## Al3PAsSb [Imm2]
PET-OMat-S (machine-learned potential) results
V/N: 24.6 A^3/atom

## V2W2Mo3 [C2/m], -1.5% biaxial strain in the (001) plane
PBEsol results
V/N: 14.5 A^3/atom

## Ni13In9 [C2/m]
PBEsol results
V/N: 14.3 A^3/atom

## monoclinic Cu2SiS3
PBEsol results
V/N: 17.0 A^3/atom

## L12 FePd3 [Pm-3m], P = 7.5 GPa
EAM (force field) results
V/N: 13.5 A^3/atom

## K5Sr2O2 (potassium strontium oxide) [Cmcm]
r2SCAN results
V/N: 50.1 A^3/atom

## SrGeOS [Pbcm]
r2SCAN results
V/N: 21.8 A^3/atom

## Cu2BiAlSe4 (copper bismuth aluminum selenide) [I-42m]
N12 results
V/N: 24.2 A^3/atom

## Li2Ga2Te3Se [C2]
r2SCAN+rVV10 results
V/N: 27.7 A^3/atom

## Y8MnIn3 intermetallic [P63mc]
r2SCAN results
V/N: 28.2 A^3/atom

## Rb2Cd2PdCl8 (rubidium cadmium palladium chloride) [C2/m]
r2SCAN+rVV10 results
V/N: 25.7 A^3/atom

## ScIn3O6 (scandium indium oxide) [R3]
r2SCAN+rVV10 results
V/N: 12.4 A^3/atom

## In2AgAu3Sn3 intermetallic [P3m1]
r2SCAN+rVV10 results
V/N: 23.2 A^3/atom

## W2Ru3Al3 intermetallic [P-6m2]
r2SCAN results
V/N: 14.4 A^3/atom

## SrAuSe2 [C2/m]
MACE-MPA-0 (machine-learned potential) results
V/N: 28.3 A^3/atom

## Ru4Cu3Al3 intermetallic [Cm], ε_biax = -0.8% in the (001) plane
PET-OMat-S (machine-learned potential) results
V/N: 13.2 A^3/atom